With PBE+D3, we obtain for Ga₂AlInAs₂Sb₂ (No. 6) a cell volume (8 atoms) of 222.9 Å³. Calculations on Ba₂Pt₂Au₂BiAsSn₂ (No. 6) with PBEsol yield a volume of the conventional unit cell of 241.3 Å³ and a number of formula units Z of 1. With r2SCAN, we obtain for MgZn₃O₄ (No. 8) a cell volume V of 189.6 Å³, a number of formula units Z of 2 and a volume per atom of 11.85 Å³. Calculations on LaH₂I (No. 166) with PET-OMAD-S+D3(BJ) (machine-learned potential) yield a unit cell volume (hexagonal axes, 24 atoms) of 452.1 Å³. With PBEsol, we obtain for Nb₄BCS₂ (No. 164) a unit-cell volume of 108.3 Å³, a number of formula units Z of 1 and a volume per atom of 13.54 Å³. With r2SCAN, we obtain for Cd3Zn2Se3STe (Cm) a unit cell volume of 531.4 Å³ and a number of formula units Z of 2. Calculations on K₃Ta₂NbO₉ (No. 164) with r²SCAN+D3(BJ)-ATM yield a unit cell volume (15 atoms) of 189.9 Å³. With HISS, we obtain for PtCuZn (No. 107) a cell volume (6 atoms) of 80.37 Å³ and a volume per atom of 13.40 Å³. Calculations on tetrataenite (NiFe) with PET-OMat-S (machine-learned potential) yield a unit cell volume (Z = 1) of 22.39 Å³. Calculations on EuSrAl₂O₅ (No. 123) with PBE+U yield a unit-cell volume (9 atoms) of 110.2 Å³. Calculations on beta-MoB2 (R-3m) with PBE yield a unit cell volume (hexagonal axes, 18 atoms) of 165.0 Å³. Calculations on AlGe₅ (No. 194) with r2SCAN yield a volume of the unit cell (12 atoms) of 280.4 Å³ and a volume per atom of 23.37 Å³. Calculations on Cd₂Ge (No. 225) with PBEsol yield a unit cell volume (12 atoms) of 270.0 Å³ and a volume per atom of 22.50 Å³. With r²SCAN+rVV10, we obtain for Al₂SeS (No. 187) a conventional cell volume of 186.9 Å³, a number of atoms in the cell of 8 and a volume per atom of 23.36 Å³. Calculations on SnCl₂F₂ (No. 64) with r²SCAN+rVV10 yield a cell volume (Z = 4) of 448.2 Å³. Calculations on Tl4Cr2F2I3Cl3 (C2) with r2SCAN yield a unit-cell volume of 803.7 Å³ and a number of formula units Z of 2.